r2SCAN predicts that substitutional Ti on the Hf site (Ti_Hf) in cubic V4ZrHf (F-43m, cubic) (1 in 4) has an electronic DOS in a window of about ±0.4 eV centered on the Fermi energy of 1.964 states/eV per atom.
PBEsol gives Sc substituting for Al (site 1 of 2) in D022 TiAl3 (I4/mmm) (1 in 27) an electronic DOS in a window of about ±0.4 eV centered on the Fermi energy of 0.508 states/eV per atom.
SCAN predicts that trigonal Rh9La3B2Ge (P-3m1, trigonal) has an electronic DOS in a window of about ±0.4 eV centered on the Fermi energy of 0.538 states/eV per atom.
MGGAC predicts that orthorhombic Ge3NbO8 (Cmmm, orthorhombic) (on the lattice of Hf3NbO8) has an electronic DOS in a window of about ±0.4 eV centered on the Fermi energy of 0.163 states/eV per atom.
vdW-DF3-opt1 gives L12 Ru3Nb an electronic DOS in a window of about ±0.4 eV centered on the Fermi energy of 1.110 states/eV per atom.
optB88-vdW predicts that hexagonal Ga3Hf5 (P6_3/mcm, hexagonal) (+1.6% biaxial strain in the (0001) plane, other dimensions held) has an electronic DOS in a window of about ±0.4 eV centered on the Fermi energy of 0.782 states/eV per atom.
HISS predicts that Mn substituting for Cu (site 2 of 2) in Y2Cu2Te (P-6m2) (25% Mn) has an electronic DOS in a window of about ±0.4 eV centered on the Fermi energy of 0.408 states/eV per atom, a spin polarization near E_F of -8.53 % and a largest local magnetic moment (spin contribution) of 4.312 μ_B.
rev-vdW-DF2 predicts that hexagonal WC (P-6m2) has an electronic DOS in a window of about ±0.4 eV centered on the Fermi energy of 0.158 states/eV per atom.
LDA gives P substituting for N (next to 3 Sc and 3 Ti) in Sc2Ti2N3 (P-1) (1 in 15) an electronic DOS in a window of about ±0.4 eV centered on the Fermi energy of 0.423 states/eV per atom.
optB86b-vdW predicts that Pd substituting for Ru in B2 RuAl (Pm-3m) (1 in 16) has an electronic DOS in a window of about ±0.4 eV centered on the Fermi energy of 0.725 states/eV per atom.
optB88-vdW gives rhombohedral Nb2ZrN3 (R32, rhombohedral) an electronic DOS in a window of about ±0.4 eV centered on the Fermi energy of 0.346 states/eV per atom.
LDA predicts that D022 NbAl3 (I4/mmm) has an electronic DOS in a window of about ±0.4 eV centered on the Fermi energy of 0.181 states/eV per atom.
PBEsol predicts that tetragonal Co4HfGe6 (I-42m, tetragonal) (+1% uniaxial strain along [110], other dimensions held) has an electronic DOS in a window of about ±0.4 eV centered on the Fermi energy of 0.529 states/eV per atom, a strain energy of 0.788 meV per atom and a uniaxial tensile stress (negative in compression) of 2.022 GPa.
PBEsol predicts that a neutral H interstitial in W2MnB2 (P4/mbm) (30-atom cell) (remark: not the ground state) has an electronic DOS in a window of about ±0.4 eV centered on the Fermi energy of 0.514 states/eV per atom, a spin polarization near E_F of 11.40 %, a net spin magnetic moment per cell of 11.41 μ_B and a largest local magnetic moment (spin contribution) of 1.744 μ_B.
OFR2 gives substitutional N on the O site (N_O) (site 2 of 2) in tetragonal V2WO6 (P4_2/mnm, tetragonal) (8.33% N) an electronic DOS in a window of about ±0.4 eV centered on the Fermi energy of 0.408 states/eV per atom, a spin polarization near E_F of 95.79 %, a net spin magnetic moment per cell of 7 μ_B and a largest local magnetic moment (spin contribution) of 1.683 μ_B.
HSE06 predicts that a neutral vacancy on the Sn sublattice (VSn) (4-fold site) in monoclinic Sn5Ag6 (C2/m, monoclinic) (33-atom cell) has an electronic DOS in a window of about ±0.4 eV centered on the Fermi energy of 0.307 states/eV per atom.